Simulation summary

LuYAl2O6 (Pmn21) | HSE06 | volume of the unit cell: 200.6 Å³ | number of atoms in the cell: 20
ErAsO4 (I41/a) | r2SCANh | unit cell volume (24 atoms): 274.3 Å³ | volume per atom: 11.43 Å³
Y15CoO16(O2)8 (Cm) | PBE0 | volume of the conventional unit cell: 1210 Å³ | number of atoms in the cell: 96
Co3S4 (Fd-3m) | PBE | unit cell volume (Z = 8): 801.6 Å³
Ba2MgCdGe2 (Pmc21) | PBE | volume of the unit cell: 345.7 Å³ | number of atoms in the cell: 12
Ni2InCuSn4 (P-3m1) | SevenNet-l3i5 (machine-learned potential) | unit-cell volume: 162.7 Å³ | number of formula units Z: 1 | volume per atom: 20.33 Å³
Pb2ZrHfO6 (Pmm2) | SevenNet-0 (machine-learned potential) | unit cell volume: 148.9 Å³ | number of formula units Z: 1
Cs2NpBr6 (Fm-3m) | PBEsol (remark: not the ground state) | cell volume: 1324 Å³ | number of atoms in the cell: 36
Ni3Al (Fm-3m) | EAM (force field) | unit cell volume (16 atoms): 170.3 Å³
Sn2GeO6 (P42/mnm) | PBE | volume of the unit cell (18 atoms): 208.6 Å³ | volume per atom: 11.59 Å³
Cd3CaO4 (Cmmm) | HSE06 | cell volume (16 atoms): 212.9 Å³
Hf5Ga2C3 (R-3m) | MACE-MPA-0 (machine-learned potential) | volume of the unit cell (hexagonal axes): 468.6 Å³ | number of atoms in the cell: 30